## FeCoPt2 (P4/mmm, tetragonal)
PBEsol+DMFT results
largest screened d-shell local moment in the paramagnetic phase: 2.682 Bohr magnetons
largest unscreened (instantaneous) d-shell local moment: 2.885 Bohr magnetons

## Mn3Pt4Ni (Cmmm, orthorhombic)
PBEsol+DMFT results
largest screened d-shell local moment in the paramagnetic phase: 3.759 Bohr magnetons
largest unscreened (instantaneous) d-shell local moment: 3.891 Bohr magnetons

## SrCu3Ge4O12 (Im-3, cubic), +1% equibiaxial strain in (001)
PBEsol+DMFT results
largest screened d-shell local moment in the paramagnetic phase: 0.881 Bohr magnetons
largest unscreened (instantaneous) d-shell local moment: 0.949 Bohr magnetons

## InCr4NiSe8 (F-43m, cubic)
PBEsol+DMFT results
largest screened d-shell local moment in the paramagnetic phase: 3.165 Bohr magnetons
largest unscreened (instantaneous) d-shell local moment: 3.394 Bohr magnetons

## Mn3Si (Fm-3m), Sn substituting for Mn (next to 8 Mn), 1 in 24
PBEsol+DMFT results
largest screened d-shell local moment in the paramagnetic phase: 2.322 Bohr magnetons
largest unscreened (instantaneous) d-shell local moment: 2.765 Bohr magnetons

## CsCrTe2 (R3m, rhombohedral), under 2 GPa
PBEsol+DMFT results
largest screened d-shell local moment in the paramagnetic phase: 3.338 Bohr magnetons
largest unscreened (instantaneous) d-shell local moment: 3.541 Bohr magnetons

## WRu3Cu2 (P4/mmm, tetragonal)
PBEsol+DMFT results
largest screened d-shell local moment in the paramagnetic phase: 0.479 Bohr magnetons
largest unscreened (instantaneous) d-shell local moment: 1.610 Bohr magnetons
quasi-particle mass in units of the bare band mass: 1.307

## Pd2AuNiSn4 (P-3m1)
PBEsol+DMFT results
largest screened d-shell local moment in the paramagnetic phase: 0.045 Bohr magnetons
largest unscreened (instantaneous) d-shell local moment: 0.957 Bohr magnetons
quasi-particle mass in units of the bare band mass: 1.075

## Nb3VN4 (P3m1, trigonal), neutral Nb vacancy (site 3 of 3), supercell of 32 atoms
PBEsol+DMFT results
largest screened d-shell local moment in the paramagnetic phase: 0.515 Bohr magnetons
largest unscreened (instantaneous) d-shell local moment: 1.883 Bohr magnetons

## PdMn8 (I4/mmm, tetragonal)
PBEsol+DMFT results
largest screened d-shell local moment in the paramagnetic phase: 0.686 Bohr magnetons
largest unscreened (instantaneous) d-shell local moment: 2.198 Bohr magnetons
quasi-particle mass in units of the bare band mass: 1.771

## Zr3Ti3CoSeS (P-6, hexagonal)
PBEsol+DMFT results
largest screened d-shell local moment in the paramagnetic phase: 0.141 Bohr magnetons
largest unscreened (instantaneous) d-shell local moment: 1.620 Bohr magnetons
quasi-particle mass in units of the bare band mass: 1.143

## VMnS4 (P-1, triclinic)
PBEsol+DMFT results
largest screened d-shell local moment in the paramagnetic phase: 2.914 Bohr magnetons
largest unscreened (instantaneous) d-shell local moment: 3.189 Bohr magnetons

## full-Heusler Co2MnGa, Mn-site Lu, sublattice concentration 1/8
PBEsol+DMFT results
largest screened d-shell local moment in the paramagnetic phase: 3.332 Bohr magnetons
largest unscreened (instantaneous) d-shell local moment: 3.539 Bohr magnetons

## AgCr2BiCl8 (I422, tetragonal)
PBEsol+DMFT results
remark: not the ground state
largest screened d-shell local moment in the paramagnetic phase: 3.981 Bohr magnetons
largest unscreened (instantaneous) d-shell local moment: 4.037 Bohr magnetons

## Mn2SeTe (Pmmn, orthorhombic), +3% equibiaxial strain in (001)
PBEsol+DMFT results
remark: not the ground state
largest screened d-shell local moment in the paramagnetic phase: 4.453 Bohr magnetons
largest unscreened (instantaneous) d-shell local moment: 4.496 Bohr magnetons

## ScCoBC (Pmc2_1, orthorhombic)
PBEsol+DMFT results
largest screened d-shell local moment in the paramagnetic phase: 0.242 Bohr magnetons
largest unscreened (instantaneous) d-shell local moment: 1.452 Bohr magnetons
quasi-particle mass in units of the bare band mass: 1.277

## PdCo2NiGe2 (P3m1, trigonal)
PBEsol+DMFT results
largest screened d-shell local moment in the paramagnetic phase: 0.317 Bohr magnetons
largest unscreened (instantaneous) d-shell local moment: 1.443 Bohr magnetons
quasi-particle mass in units of the bare band mass: 1.524

## HfMn2As2 (I4/mmm)
PBEsol+DMFT results
largest screened d-shell local moment in the paramagnetic phase: 0.445 Bohr magnetons
largest unscreened (instantaneous) d-shell local moment: 1.935 Bohr magnetons
quasi-particle mass in units of the bare band mass: 1.460

## Ti3IrN (Pm-3m, cubic)
PBEsol+DMFT results
largest screened d-shell local moment in the paramagnetic phase: 0.118 Bohr magnetons
largest unscreened (instantaneous) d-shell local moment: 1.541 Bohr magnetons
quasi-particle mass in units of the bare band mass: 1.140

## TaWV2S8 (P-6m2), P substituting for S (site 4 of 4), 1 in 24
PBEsol+DMFT results
largest screened d-shell local moment in the paramagnetic phase: 0.619 Bohr magnetons
largest unscreened (instantaneous) d-shell local moment: 1.856 Bohr magnetons

## MnNiCu2 (I-4m2, tetragonal)
PBEsol+DMFT results
largest screened d-shell local moment in the paramagnetic phase: 3.545 Bohr magnetons
largest unscreened (instantaneous) d-shell local moment: 3.684 Bohr magnetons

## AgAu2CoIn2 (P3m1, trigonal)
PBEsol+DMFT results
largest screened d-shell local moment in the paramagnetic phase: 0.897 Bohr magnetons
largest unscreened (instantaneous) d-shell local moment: 1.562 Bohr magnetons
quasi-particle mass in units of the bare band mass: 2.184

## NiW3B4 (Cm, monoclinic), shear strain of +5.4% between the [100] and [010] directions
PBEsol+DMFT results
largest screened d-shell local moment in the paramagnetic phase: 0.058 Bohr magnetons
largest unscreened (instantaneous) d-shell local moment: 1.048 Bohr magnetons
quasi-particle mass in units of the bare band mass: 1.081

## CoAg3Al4 (C222, orthorhombic)
PBEsol+DMFT results
largest screened d-shell local moment in the paramagnetic phase: 0.260 Bohr magnetons
largest unscreened (instantaneous) d-shell local moment: 1.405 Bohr magnetons
quasi-particle mass in units of the bare band mass: 1.329

## CaCuO2 (Cmmm, orthorhombic), -1.5% equibiaxial strain in (010)
PBEsol+DMFT results
largest screened d-shell local moment in the paramagnetic phase: 0.775 Bohr magnetons
largest unscreened (instantaneous) d-shell local moment: 0.913 Bohr magnetons

## Co2CuSi2 (R3m, rhombohedral)
PBEsol+DMFT results
largest screened d-shell local moment in the paramagnetic phase: 0.117 Bohr magnetons
largest unscreened (instantaneous) d-shell local moment: 1.330 Bohr magnetons
quasi-particle mass in units of the bare band mass: 1.267

## Ba2CuB2O6 (R-3m)
PBEsol+DMFT results
largest screened d-shell local moment in the paramagnetic phase: 0.932 Bohr magnetons
largest unscreened (instantaneous) d-shell local moment: 0.968 Bohr magnetons

## MnNiSi (P6_3/mmc, hexagonal)
PBEsol+DMFT results
largest screened d-shell local moment in the paramagnetic phase: 2.284 Bohr magnetons
largest unscreened (instantaneous) d-shell local moment: 2.802 Bohr magnetons

## rubidium manganese trichloride (RbMnCl3) (P4/mbm, tetragonal)
PBEsol+DMFT results
remark: not the ground state
largest screened d-shell local moment in the paramagnetic phase: 4.855 Bohr magnetons
largest unscreened (instantaneous) d-shell local moment: 4.869 Bohr magnetons

## orthorhombic MnCoSi
PBEsol+DMFT results
largest screened d-shell local moment in the paramagnetic phase: 2.936 Bohr magnetons
largest unscreened (instantaneous) d-shell local moment: 3.228 Bohr magnetons

## MnPt2Sn4 (R-3m, rhombohedral)
PBEsol+DMFT results
largest screened d-shell local moment in the paramagnetic phase: 3.620 Bohr magnetons
largest unscreened (instantaneous) d-shell local moment: 3.746 Bohr magnetons

## stannite Cu2CdSiTe4 (I-42m), Ti substituting for Cu, 1 in 8
PBEsol+DMFT results
largest screened d-shell local moment in the paramagnetic phase: 2.521 Bohr magnetons
largest unscreened (instantaneous) d-shell local moment: 2.721 Bohr magnetons